DFT results

LaZr2Cu (space group P4mm) by DFT (r2SCAN) => electrons outside the atoms per formula unit 0.13
film of KNbO3 (010) [Amm2] on BaTiO3 (110) [P4mm], fit 2 by r2SCAN+rVV10 with HSE06 band edges => valence offset (film less substrate) -0.197 eV, conduction offset (film less substrate) -0.191 eV
Y2RhSe (space group Cmcm) by DFT (r2SCAN) => wavelength (dip in reflectance) 400 nm, reflectance (dip in reflectance) 33 %
Rb3Ce3InSe8 (space group R-3m) by r2SCAN+rVV10 => volume 33.3 Å³/atom
La7Mo7O30 (space group R-3) by r2SCAN+U => volume 13.2 Å³/atom
Ta2NbTe6 (space group C2/m) by r2SCAN+rVV10 => resistivity times mean free path along worst axis 96.0 ×10⁻¹⁶ Ω m²
Y2Ni3P4 (space group P-4m2) by DFT (r2SCAN) (remark: metallic, and in good metals electrons carry most of the heat) => electronic thermal conductivity by Wiedemann Franz at 300 K 23 W/(m K), bulk over shear modulus 1.58, longitudinal sound speed 6.71 km/s, transverse sound speed 3.93 km/s, mean sound speed 4.36 km/s, Debye temperature 525 K, minimum lattice thermal conductivity 1.3 W/(m K)
TiTaCo2(110) surface (space group P4/mmm), t_film = 4.0 Å by DFT (r2SCAN) => work function 4.20 eV
CaBiO2Cl (space group P21/m), at 300 K by DFT (r2SCAN) => median speed (heat carriers along the best direction) 1.8 km/s, median lifetime (heat carriers along the best direction) 6.4 ps
RuN3F2 (space group C2/m) by r2SCAN+rVV10 => highest vibration at Γ, without the longitudinal shift 2276 cm⁻¹, scattering efficiency of the strongest Raman line between 120 and 400 cm⁻¹ 1031.9 10⁻⁹ per cm and steradian, share of the strongest Raman line between 120 and 400 cm⁻¹ in the spectrum's area 20 %, scattering efficiency of all the Raman lines between 120 and 400 cm⁻¹, longitudinal ones aside 1878.8 10⁻⁹ per cm and steradian
Yb2O2Te (space group P-3m1), pressurized to 3 GPa by LAK (remark: 4f levels left out) => theoretical smallest direct gap 0.921 eV
rhombohedral CsGeBr3 (space group R3m) by r2SCAN and r2SCAN+rVV10 (remark: signs depend on the cell's orientation) => Pockels coefficient (r51) -32.1 pm/V, Pockels coefficient (r33) -21.2 pm/V, Pockels coefficient (r22) 19.6 pm/V, Pockels coefficient (r13) -16.5 pm/V
ordered Hf0.8Ti0.2C (space group I4/m) by DFT (r2SCAN) (remark: metallic, and in good metals electrons carry most of the heat) => bulk over shear modulus 1.30, longitudinal sound speed 6.64 km/s, transverse sound speed 4.09 km/s, mean sound speed 4.52 km/s, Debye temperature 586 K, minimum lattice thermal conductivity 1.6 W/(m K)
IrPd2Bi4 (space group C2/m) by DFT (r2SCAN) => resistivity times mean free path along worst axis 26.3 ×10⁻¹⁶ Ω m²
C6H12N2O8 (space group P21/c) by r2SCAN+rVV10 => energy above hull 108 meV/atom, cohesive energy 4.58 eV/atom, density 1.59 g/cm³
α-B, (0001) in-plane biaxial strain of -2.4% by r2SCAN+D4 => lowest optical phonon at the zone centre (negative if imaginary) 496.3 cm⁻¹, mean electronic relative permittivity 9.130, long-wavelength refractive index (mean over directions) 3.022; vs experiment: unstrained B (beta-rhombohedral, R-3m): electronic permittivity = 8.4 (polycrystal, short-wavelength side of the 21 um absorption band); unstrained B (phase not stated): refractive index = 3.4